DFT results

| crystal | space group | method | result |
|---|---|---|---|
| AcBeNpN3 | #11 | DFT-r2SCAN | D(EF) with spin-orbit interaction 0.07 per eV per atom |
| LaIr4Ga6 | #187 | DFT-r2SCAN | D(EF) with spin-orbit interaction 0.41 per eV per atom |
| Cu2PtIn | P4/mmm | DFT-r2SCAN | D(EF) with spin-orbit interaction 0.37 per eV per atom |
| Cu2Au2Zn3 | #166 | DFT-r2SCAN | D(EF) with spin-orbit interaction 0.25 per eV per atom |
| Ta3RhIr2 | #123 | DFT-r2SCAN | D(EF) with spin-orbit interaction 0.71 per eV per atom; E_coh (SOC) 7.37 eV/atom |
| Nb3V4W2 | #164 | DFT-r2SCAN | D(EF) with spin-orbit interaction 1.22 per eV per atom; E_coh (SOC) 5.85 eV/atom |
| LaIrAsO | #129 | DFT-r2SCAN | D(EF) with spin-orbit interaction 0.31 per eV per atom |
| PtNb8S20 | #12 | r2SCAN+rVV10 | D(EF) with spin-orbit interaction 0.26 per eV per atom; E_coh (SOC) 5.24 eV/atom |
| HfFeGe | #62 | DFT-r2SCAN | D(EF) with spin-orbit interaction 0.28 per eV per atom |
| CaHfIr2Al | #119 | DFT-r2SCAN | D(EF) with spin-orbit interaction 0.49 per eV per atom; E_coh (SOC) 5.72 eV/atom |
| La2PdPt3Al2 | #156 | DFT-r2SCAN | D(EF) with spin-orbit interaction 0.46 per eV per atom |
| Pt4Cu2In2B | #139 | DFT-r2SCAN | D(EF) with spin-orbit interaction 0.28 per eV per atom |
| Ba5AuIn4 | #123 | DFT-r2SCAN | D(EF) with spin-orbit interaction 0.68 per eV per atom |
| UN | #166 | DFT-r2SCAN | D(EF) with spin-orbit interaction 0.73 per eV per atom |
| TaCo4B2 | Cmmm | DFT-r2SCAN | D(EF) with spin-orbit interaction 0.50 per eV per atom; E_coh (SOC) 5.75 eV/atom |
| Cu4GaSn | Cmcm | DFT-r2SCAN | D(EF) with spin-orbit interaction 0.29 per eV per atom |
| Cu2Au6Al | Fmmm | DFT-r2SCAN | D(EF) with spin-orbit interaction 0.30 per eV per atom |
| Y6BiAs3S2 | #12 | DFT-r2SCAN | D(EF) with spin-orbit interaction 0.28 per eV per atom |
| In4SnBi4 | #87 | r2SCAN+rVV10 | D(EF) with spin-orbit interaction 0.58 per eV per atom |
| Sc3Ir6Si5 | #59 | DFT-r2SCAN | D(EF) with spin-orbit interaction 0.37 per eV per atom; E_coh (SOC) 6.30 eV/atom |
| K2BiCu3F12 | R-3m | DFT-r2SCAN | D(EF) with spin-orbit interaction 0.05 per eV per atom |
| Sc2AgSn | #225 | DFT-r2SCAN | D(EF) with spin-orbit interaction 0.51 per eV per atom |
| Fe4Pt5Au | #123 | DFT-r2SCAN | D(EF) with spin-orbit interaction 0.63 per eV per atom |
| LiTl3Sb2S6 | C2/m | DFT-r2SCAN | D(EF) with spin-orbit interaction 0.43 per eV per atom |
| SrLaSn2 | P4/mmm | DFT-r2SCAN | D(EF) with spin-orbit interaction 0.55 per eV per atom |
| Ba3PtIn | #12 | DFT-r2SCAN | D(EF) with spin-orbit interaction 0.70 per eV per atom |
| Zr5Ir6In | #71 | DFT-r2SCAN | D(EF) with spin-orbit interaction 0.61 per eV per atom |
| ordered Hf0.25Zr0.75 | #59 | DFT-r2SCAN | D(EF) with spin-orbit interaction 0.74 per eV per atom; E_coh (SOC) 5.69 eV/atom |
| Ag2Sb | #12 | DFT-r2SCAN | D(EF) with spin-orbit interaction 0.33 per eV per atom |
| TaMoGaC | #164 | DFT-r2SCAN | D(EF) with spin-orbit interaction 0.43 per eV per atom |
| BaBiNpO2 | #1 | r2SCAN+rVV10 | D(EF) with spin-orbit interaction 0.23 per eV per atom |
| Cu2ZnSnSe3S | #8 | DFT-r2SCAN | D(EF) with spin-orbit interaction 0.001 per eV per atom |